DFT results

crystal	symmetry	functional	remark	result
SbScS2Te	Imm2	PBE	-	volume of the conventional unit cell (20 atoms) 645.3 Å³
InSc2BN4	No. 8	PBEsol	-	volume of the conventional unit cell (Z = 2) 197.3 Å³
Ca2Au2Pb	No. 127	PBEsol	-	volume of the conventional unit cell (10 atoms) 242.8 Å³; volume per atom 24.28 Å³
hcp Cu	-	r²SCAN	-	volume of the conventional unit cell (2 atoms) 23.00 Å³
Sc3Al2N5	R-3m	PBEsol	-	volume of the conventional unit cell (hexagonal axes) 301.4 Å³; number of formula units Z 3
Rb2LaPuO6	No. 225	r2SCAN+U	-	volume of the conventional unit cell 683.6 Å³; number of atoms in the cell 40; volume per atom 17.09 Å³
GaAl3N3P	No. 38	HSE06	-	volume of the conventional unit cell (16 atoms) 203.5 Å³; volume per atom 12.72 Å³
AlInGa2O6	P-3m1	PBEsol	-	volume of the conventional unit cell 106.9 Å³; number of formula units Z 1
NaLiZnSe2	No. 119	r²SCAN	-	volume of the conventional unit cell (Z = 2) 213.7 Å³
SrAl2Te4	No. 97	PET-OMAD-S (machine-learned potential)	-	volume of the conventional unit cell (14 atoms) 446.9 Å³
V2MnIr9	No. 123	r²SCAN	not the ground state	volume of the conventional unit cell (Z = 1) 166.6 Å³
Ge3Si3N8	No. 146	SevenNet-l3i5 (machine-learned potential)	-	volume of the conventional unit cell (hexagonal axes, 42 atoms) 447.4 Å³
NaSc2S3	No. 194	r²SCAN	-	volume of the conventional unit cell 232.4 Å³; number of atoms in the cell 12; volume per atom 19.37 Å³
Sr2AsCl	No. 62	r²SCAN	-	volume of the conventional unit cell (16 atoms) 485.8 Å³
Zr3PdNiCuAl3	No. 174	PBEsol	-	volume of the conventional unit cell 147.3 Å³; number of atoms in the cell 9; volume per atom 16.36 Å³
HfPbGe2O8	No. 47	r²SCAN	-	volume of the conventional unit cell (12 atoms) 135.1 Å³; volume per atom 11.26 Å³
Ga4PAs2Sb	No. 6	MACE-MPA-0 (machine-learned potential)	-	volume of the conventional unit cell 194.9 Å³; number of atoms in the cell 8
CaPr2BeO5	No. 33	r²SCAN	-	volume of the conventional unit cell 449.3 Å³; number of formula units Z 4
tetrataenite (NiFe)	-	EAM (force field)	-	volume of the conventional unit cell 22.67 Å³; number of formula units Z 1
CuTlSe2	No. 122	LDA	-	volume of the conventional unit cell (Z = 4) 387.2 Å³; volume per atom 24.20 Å³
NiSi3P4	I-42m	r²SCAN	-	volume of the conventional unit cell 277.1 Å³; number of formula units Z 2
Mg3Lu2ScN3O3	C2/m	HSE06	-	volume of the conventional unit cell (24 atoms) 275.2 Å³
ScSe	No. 194	PBEsol	-	volume of the conventional unit cell (8 atoms) 157.2 Å³
C5H3BrOS	P21/c	r2SCAN+rVV10	-	volume of the conventional unit cell (Z = 4) 581.2 Å³; volume per atom 13.21 Å³